At the GFN1-xTB (tight binding) level, CSi<sub>11</sub> (P3m1) shows a cell volume (12 atoms) of 241.6 Å³.
At the r2SCAN meta-GGA level, Hf<sub>2</sub>HgN (P6<sub>3</sub>/mmc) shows a conventional cell volume (8 atoms) of 132.1 Å³.
At the r²SCAN+rVV10 level, BaMnO<sub>2</sub> (I-42d) shows a volume of the unit cell of 258.4 Å³ and a number of formula units Z of 4.
At the GGA-PBEsol level, CuGaO<sub>6</sub>Si<sub>2</sub> (R3) shows a unit cell volume (hexagonal axes, 30 atoms) of 268.2 Å³ and a volume per atom of 8.939 Å³.